Q: What does PBEsol give for a (110) slab of V₃Mo in Cmcm (slab thickness = 14.6 Å)?
A: The surface energy γ is 3.07 J m-2.

Task: estimate the r2SCAN+U result for a (001) slab of Co(BF₄)F in C2/c (terminated by a half-occupied layer of Co, with F beneath).
Answer: surface energy γ 0.42 J m-2

Task: estimate the r2SCAN result for a (20-21) slab of YAgO₂ in P6₃/mmc (remark: may be polar).
Answer: surface energy γ 1.04 J m-2

Experimentally, Pt (Fm-3m) has a mean surface energy of 2.28 J/m² (solid at melting point).
Task: estimate the OFR2 result for a (110) slab of platinum in I4/mmm (slab thickness = 11.9 Å) (remark: doubtful: it includes the strain energy of another functional's geometry).
Answer: surface energy γ 1.63 J m-2

Q: What does r2SCAN give for a (131) slab of Zr₄CuN₂ in Cmcm?
A: The surface energy γ is 2.00 J m-2.

Task: estimate the r2SCAN result for a (11-20) slab of Nb₇Ru₆B₈ in P6/m (terminated by Nb (out of NbB), with Nb, B (out of NbB) and Ru beneath).
Answer: surface energy γ 3.47 J m-2

Task: estimate the r2SCAN result for a (01-11) slab of KBa₂Nb₃O₉ in P-3m1.
Answer: surface energy γ 1.14 J m-2

Q: What does r2SCAN give for the (110) surface of Tl2SnSb in P4mm?
A: The surface energy γ is 0.29 J m-2.

Task: estimate the PBEsol result for a (001) slab of V₃WCr in C2/m (slab thickness = 17.5 Å).
Answer: surface energy γ 3.22 J m-2

Q: What does r2SCAN give for a (010) slab of AgCd₂BS₄ in Pmn2₁?
A: The surface energy γ is 0.29 J m-2.

Task: estimate the r2SCAN+rVV10 result for a (120) slab of Fe₂RuTe₃Se₃ in Pmn2₁ (treated as non-magnetic).
Answer: surface energy γ 1.11 J m-2

Task: estimate the r2SCAN+rVV10 result for the (401) surface of Ho2O3 in C2/m.
Answer: surface energy γ 1.33 J m-2

Q: What does r2SCAN give for a (120) slab of InGaSb₂ in Pna2₁?
A: The surface energy γ is 0.41 J m-2.

Task: estimate the PBEsol result for a (101) slab of MoSi2-type Au₂Al (slab thickness = 15.6 Å).
Answer: surface energy γ 1.38 J m-2

Q: What does r2SCAN give for a (105) slab of MoSi2-type OsAl₂?
A: The surface energy γ is 2.31 J m-2.

Task: estimate the MACE-MPA-0 (machine-learned potential) result for a (110) slab of Mg₄In₂N in I4₁/amd (slab thickness = 7.7 Å).
Answer: surface energy γ 0.83 J m-2